First-principles data

[r2SCAN] tetragonal LiNa14 (No. 87): volume of the conventional unit cell = 1097 Å³, number of formula units Z = 2, volume per atom = 36.58 Å³
[PBE+U] GdNiGe3 (P2/m): volume of the conventional unit cell = 185.5 Å³, number of formula units Z = 2, volume per atom = 18.55 Å³
[r2SCAN] Ru4Rh3 (P-3m1): volume of the conventional unit cell (7 atoms) = 95.20 Å³, volume per atom = 13.60 Å³
[r2SCAN] Cs3Ge9Si14 (Pm-3): volume of the conventional unit cell = 1178 Å³, number of atoms in the cell = 52, volume per atom = 22.66 Å³
[r2SCAN] tetragonal Ruddlesden-Popper Hf2O7Sr3 (No. 139): volume of the conventional unit cell (Z = 2) = 350.5 Å³
[PET-OMat-S (machine-learned potential)] GeSb2S4 (I-4m2): volume of the conventional unit cell = 328.9 Å³, number of atoms in the cell = 14
[PBEsol] monoclinic As3Nb2P5W2 (No. 8): volume of the conventional unit cell (24 atoms) = 380.4 Å³
[PBE] tetragonal Cl4La3O4Pr (No. 107): volume of the conventional unit cell (Z = 2) = 471.3 Å³
[HSE06] monoclinic Al2MgN4Si (No. 7): volume of the conventional unit cell = 167.4 Å³, number of formula units Z = 2
[PET-OMat-S (machine-learned potential)] monoclinic IrNi2PtSi4 (No. 6): volume of the conventional unit cell = 108.2 Å³, number of atoms in the cell = 8
[r2SCAN+rVV10] 3R-MoS2 (No. 160): volume of the conventional unit cell (hexagonal axes) = 162.3 Å³, number of formula units Z = 3
[AM05] monoclinic BiPSe3 (No. 11): volume of the conventional unit cell (10 atoms) = 255.9 Å³, volume per atom = 25.59 Å³